Calculated properties

tetragonal AlAuPd2 (P4/mmm) / r2SCAN meta-GGA / bulk modulus B: 166 GPa
Zn2PAt (I-42d) / r2SCAN meta-GGA / frequency of the lowest Γ-point optical mode (negative values denote imaginary frequencies): 46.37 cm⁻¹ / average ε∞: 7.369 / mean long-wavelength refractive index: 2.715
CsInBiH (P3m1), (11-20) surface, 9.5 Å film / HSE06 hybrid DFT / surface formation energy: 0.30 J/m2
Mg2CdTeSe2 (Cmc21), electrons / HSE06 + spin-orbit coupling / thermoelectric power at 300 K and a carrier density of 1e+18 cm⁻³: -276 uV/K / thermoelectric power at 300 K and a carrier density of 1e+19 cm⁻³: -108 uV/K / thermoelectric power at 300 K and a carrier density of 1e+20 cm⁻³: -28 uV/K
Sr2Al2SiO7 (P21), electrons / r2SCAN + spin-orbit coupling / thermoelectric power at 300 K and a carrier density of 1e+18 cm⁻³: -388 uV/K / thermoelectric power at 300 K and a carrier density of 1e+19 cm⁻³: -199 uV/K / thermoelectric power at 300 K and a carrier density of 1e+20 cm⁻³: -61 uV/K
tetragonal Zn4Pd3MgSr2 (P-4m2) / r2SCAN meta-GGA / optical absorption per unit volume of a small spherical particle in water between 400 and 700 nm: 31 μm²/μm³ / optical absorption per unit volume of a small spherical particle in water between 700 and 1350 nm: 4.0 μm²/μm³
tetragonal WSi2(101)/orthorhombic Al4CO4(010) / r2SCAN+rVV10 with HSE06 band edges (remark: this method failed a lab check: a barrier's change between two metals on one substrate) / electron Schottky barrier: 1.60 eV / hole Schottky barrier: 3.61 eV
hexagonal Y2O2S (P-3m1), holes / r2SCAN + spin-orbit coupling / thermoelectric power at 600 K and a carrier density of 1e+18 cm⁻³: 694 uV/K / thermoelectric power at 600 K and a carrier density of 1e+19 cm⁻³: 496 uV/K / thermoelectric power at 600 K and a carrier density of 1e+20 cm⁻³: 300 uV/K / thermoelectric power at 600 K and a carrier density of 1e+21 cm⁻³: 118 uV/K
tetragonal Bi3CuHf2 (P-4m2) / r2SCAN meta-GGA / N(EF) including spin-orbit coupling: 0.63 per eV per atom
tetragonal Be12Cr (I4/mmm) / r2SCAN meta-GGA (remark: metallic, and in good metals electrons carry most of the heat) / K/μ: 0.81 / longitudinal sound velocity vL: 11.3 km s⁻¹ / shear wave velocity: 7.76 km s⁻¹ / average elastic wave velocity vm: 8.45 km s⁻¹ / ΘD: 1244 K / theoretical minimum κL: 3.7 W/(m·K)
orthorhombic Al2B3As3Sb2 (Imm2), 8 GPa / r2SCAN meta-GGA / frequency of the lowest Γ-point optical mode (negative values denote imaginary frequencies): 53.22 cm⁻¹
hexagonal Pd3La2Sb (P6_3/mmc) / r2SCAN meta-GGA / free-carrier plasma frequency: 2.10 eV / rms electron group velocity at EF: 4.00 ×10⁵ m/s / ρ0λ product: 44.9 ×10⁻¹⁶ Ω m² / minimum unscreened plasma frequency: 0.50 eV / ωp,max: 2.55 eV / ρλ product along the best axis: 30.8 ×10⁻¹⁶ Ω m²
HgPaCl4 (Imma) / r2SCAN+rVV10 / occupied Cl 3p band center relative to the valence band maximum: -4.08 eV
rhombohedral Al3FeZn2O8 (R-3m), T = 300 K / r2SCAN+U / median phonon mean free path for heat conduction: 120 nm / median group velocity of heat-carrying phonons: 4.3 km s⁻¹ / median lifetime of heat-carrying phonons: 26 ps
BiGaCl4 (C2/c), holes / HSE06 + spin-orbit coupling / maximum power factor divided by relaxation time at 300 K: 6.8 ×10¹⁰ W/(m K² s) / maximum power factor divided by relaxation time at 600 K: 8.0 ×10¹⁰ W/(m K² s) / maximum power factor divided by relaxation time at 900 K: 6.6 ×10¹⁰ W/(m K² s)
cubic PbHg3Se4 (P-43m) / r2SCAN meta-GGA / mass density: 7.298 g/cm3 / ⟨dNN⟩: 2.725 Å / unit-cell parameter a: 6.349 Å / average distance from Hg to its 4 nearest neighbors: 2.698 Å / average distance from Pb to its 4 nearest neighbors: 2.917 Å